DFT results

Calculations on Am4Ti4O9S4 [Cm] with DFT-r2SCAN yield a total spin moment of 0.00 μB per formula unit.
With DFT-r2SCAN, we obtain for Pa2CoC2 [I4/mmm] a total magnetic moment of 0.00 μB per formula unit.
With DFT-r2SCAN, we obtain for Sb<sub>3</sub>SeTh<sub>2</sub> [P4mm] a total magnetic moment per formula unit of 0.00 μB.
Calculations on Pd9B [P-31m] with DFT-PBEsol yield a total spin moment of 0.00 μB/formula unit.
With DFT-PBEsol, we obtain for Cu<sub>2</sub>NiPt [Cm] (remark: doubtful) a total magnetic moment per formula unit of 0.21 μB.
Calculations on Ti3OsSe8 [C2/m] with r²SCAN+rVV10 yield a total magnetic moment of 0.00 μB/formula unit.
With r²SCAN+U, we obtain for F<sub>3</sub>O<sub>2</sub>V<sub>2</sub> [P-1] a magnetic moment per formula unit of 3.00 μB.
With DFT-PBEsol, we obtain for IrOs2O6 [P42/mnm] a net magnetic moment of 0.00 μB/formula unit.
With r²SCAN+rVV10, we obtain for AgNi [Pm-3m] a net moment of 0.29 μB per formula unit.
With r²SCAN+rVV10, we obtain for modderite (AsCo) a total spin moment of 0.33 μB per formula unit.
With DFT-HSE06, we obtain for Sc2SiS [Cmcm] a net magnetic moment per formula unit of 0.00 μB.
With r²SCAN+U, we obtain for F<sub>6</sub>RbTl<sub>2</sub>W [C2/m] a magnetic moment of 3.0 μB per formula unit.
Calculations on AlC<sub>2</sub>Cr<sub>4</sub>Pb [P-6m2] with DFT-PBE (remark: another spin order may be lower) yield a total magnetic moment of 2.44 μB/formula unit.
Calculations on orthorhombic Cu<sub>4</sub>S<sub>4</sub>Sn with DFT-r2SCAN yield a magnetic moment per formula unit of 0.00 μB.
With rev-vdW-DF2, we obtain for Cu<sub>2</sub>Te [R-3m] a net magnetic moment of 0.00 μB/formula unit.
Calculations on Sr3SnO [R-3m] with r²SCAN+rVV10 yield a net moment of 0.00 μB per formula unit.
With DFT-r2SCAN, we obtain for Ta4FeGe [P4/mcc] a net magnetic moment of 0.00 μB/formula unit.
Calculations on La6Zn5Bi [Cmmm] with DFT-r2SCAN yield a total spin moment of 0.00 μB/formula unit.
With DFT-r2SCAN, we obtain for Br<sub>3</sub>Ce [P6<sub>3</sub>/m] (remark: doubtful: the cell isn't fully relaxed) a net magnetic moment of 1.0 μB per formula unit.
With r²SCAN+rVV10, we obtain for tetragonal Bi<sub>4</sub>O<sub>12</sub>Ti<sub>3</sub> a net magnetic moment of 0.00 μB/formula unit.
Calculations on Ba<sub>2</sub>InSbSe<sub>5</sub> [Cmc2<sub>1</sub>] with r²SCAN+rVV10 yield a net moment per formula unit of 0.00 μB.
Calculations on Li10Hg2S7 [Fmm2] with HSEsol yield a magnetic moment of 0.00 μB per formula unit.
With DFT-r2SCAN, we obtain for Ge<sub>4</sub>Mn<sub>6</sub>SiSn [P6/mmm] (remark: another spin order may be lower) a net moment of 12.76 μB/formula unit.
Calculations on Ni2Ti3Cu3Al2 [Pm] with PBEsol+SOC (remark: another spin order may be lower) yield a total spin moment per formula unit of 1.03 μB.